First-principles data

When Mn3Ni2 in P4/mmm is calculated with DFT-r2SCAN, the net spin moment is 1.91 μB/atom.